Compound	Symmetry	Functional	Result
MgLa2O4	I4/mmm	SevenNet-l3i5 (machine-learned potential)	unit cell volume 193.4 Å³; number of formula units Z 2; volume per atom 13.81 Å³
BaCuIrO6	C2	r²SCAN	volume of the conventional unit cell 265.0 Å³; number of atoms in the cell 18